First-principles data

Formula  Symmetry  System  Method  Remark  Result
C2/c Y2GeO5(20-1) on I41/amd HfSiO4(100)  -  -  r²SCAN+rVV10 with HSE06 band edges  -  ΔEv (Y2GeO5 relative to HfSiO4) 0.685 eV; ΔEc (Y2GeO5 relative to HfSiO4) -0.743 eV
GaCoCuF6  P-31c, trigonal  calculated at 300 K  r²SCAN+U  -  median velocity of phonons carrying heat along the best-conducting direction 1.6 km/s; median τph (heat carriers, highest-κ direction) 1.6 ps
InSbS  C2/m, monoclinic  calculated at 300 K  r²SCAN+rVV10  -  cutoff frequency for 50% of the phonon heat transport 35 cm^-1; cutoff frequency for 90% of the phonon heat transport 78 cm^-1
Bi6AsO12  R-3, rhombohedral  -  DFT (r2SCAN)  -  absorption cross section per unit volume of a small sphere in water from 400 to 700 nm 1.4 μm²/μm³; absorption cross section per unit volume of a small sphere in water from 700 to 1350 nm 3.0 μm²/μm³
RbNaMgP2O7  Cmc21  holes  r²SCAN + spin-orbit coupling  -  peak relaxation-time-normalized power factor at room temperature 15 ×10¹⁰ W/(m K² s); peak relaxation-time-normalized power factor at 600 K 19 ×10¹⁰ W/(m K² s); peak relaxation-time-normalized power factor at 900 K 21 ×10¹⁰ W/(m K² s)
ordered SnS0.2Te0.8  R-3m, rhombohedral  -  PET-OMat-S (machine-learned potential)  -  atomic volume 31.1 Å³/atom
Bi2Mg2Sr  P-3m1, trigonal  free holes  r²SCAN + spin-orbit coupling  The undoped crystal's own electrons and holes change the coefficient by 10 μV/K or more up to 10¹⁸ per cm³ at 600 K and up to 10¹⁹ at 900 K, and the second set's often at heavier doping and lower temperature too. Those values hang on the gap, and on giving electrons and holes the same relaxation time. r2SCAN usually makes a gap too narrow. HSE06 gives these bands a gap of 0.50 eV  absolute Seebeck coefficient S(T = 300 K) at doping level N = 1e+18 cm⁻³ 391 μV K⁻¹; absolute Seebeck coefficient S(T = 300 K) at doping level N = 1e+19 cm⁻³ 202 μV K⁻¹; absolute Seebeck coefficient S(T = 300 K) at doping level N = 1e+20 cm⁻³ 65 μV K⁻¹
NiCuBa2O4  C2/m, monoclinic  -1% equibiaxial strain in (001)  TASK  -  highest spin moment of any atom 0.520 μB